Calculated properties

Task: estimate the r2SCAN meta-GGA result for CdO in P3m1 (at 300 K).
Answer: frequency at which the normalised accumulated lattice thermal conductivity reaches 50% 61 cm^-1 and frequency at which the normalised accumulated lattice thermal conductivity reaches 90% 139 cm^-1

Q: What does r2SCAN meta-GGA give for PbUO4 in Pbcm (at 300 K)?
A: The frequency at which the normalised accumulated lattice thermal conductivity reaches 50% is 87 cm^-1 and the frequency at which the normalised accumulated lattice thermal conductivity reaches 90% is 394 cm^-1.